First-principles data

Formula; Symmetry; Case; Theory; Remark; Specific surface energy [J m-2]
MoCr3La2Sr2O12; C2/m; (31-1) facet; r²SCAN; -; 1.49
IrSnS; P21/c; (010) facet, top layer Sn, then S; r²SCAN; -; 1.40
Ga7N6; P3m1; (0001) facet; r²SCAN; -; 1.11
LaSbOSe2; P4/nmm; (001) facet, top layer Se, then Sb; r²SCAN+rVV10; -; 0.24
ZnEuGe; P63/mmc; (10-13) facet; r²SCAN; -; 1.04
InBeSiN3; Cc; (100) facet; r²SCAN; may be polar; 1.82
Co3Fe2Ge; Immm; (001) facet; r²SCAN; -; 1.84
Nb4SrNa3O12; R-3c; (10-14) facet; r²SCAN; -; 1.14
SnIrLa3; Pnma; (102) facet; r²SCAN; perhaps lowered by a distortion; 0.83
Z phase (CrNbN); -; (110) facet, 8.5 Å slab; r²SCAN; -; 2.23
D019 InTi3; P63/mmc; (10-10) facet, 5.1 Å slab; LDA; doubtful: it includes the strain energy of another functional's geometry; 1.84
Bi2SnZn; I-42d; (102) facet; r²SCAN+rVV10; -; 0.55
MgPbCaTe3; C2/m; (111) facet; r²SCAN; -; 0.35
NaAlSi6O(CN2)4N6; P21; (100) surface; r²SCAN; -; 1.27
Cd3Te2S; P3m1; (01-13) surface; r²SCAN+rVV10; -; 0.42
ordered In0.5Ga0.5AlO3; C2/c; (001) facet, 5.2 Å slab; TM; doubtful: it includes the strain energy of another functional's geometry; 1.27
CaAs2O6; P-31m; (10-12) surface; r²SCAN; -; 0.95
ScBi3S6; R-3; (11-20) facet, top layer Bi, then S; r²SCAN+rVV10; -; 0.42
V5B6; Amm2; (110) facet; r²SCAN; -; 3.38
SnZr3O8; Fmm2; (001) facet; r²SCAN+rVV10; -; 1.40
W4TiSi3; I4/mcm; (301) facet; r²SCAN; -; 2.64
AuCaSb; P63/mmc; (11-24) facet; r²SCAN+rVV10; -; 0.77
InAg2Mg8; Imm2; (010) facet, 21.3 Å slab; r²SCAN; -; 0.77
Ni5Ge; Cmme; (110) facet, 8.1 Å slab; BEEF-vdW; doubtful: it includes the strain energy of another functional's geometry; 1.62
AgMgGaTe3; Cm; (010) surface; r²SCAN+rVV10; -; 0.38
NiY2As2; P63/mmc; (11-20) facet, 4.0 Å slab; GGA-PBEsol; -; 1.37
PtCaP; P-6m2; (11-20) facet, 10.0 Å slab; GGA-PBEsol; -; 1.30
FeMnMg; Amm2; (010) facet; r²SCAN; -; 1.37
SnInGeAs; R3m; (01-15) facet; r²SCAN+rVV10; -; 0.96
LaReO7C; P21; (10-1) facet; r²SCAN+rVV10; -; 0.52
ThTl2Te3; Fddd; (101) facet; r²SCAN+rVV10; -; 0.40
L12 Ir3Nb; -; (110) facet; r²SCAN; -; 3.32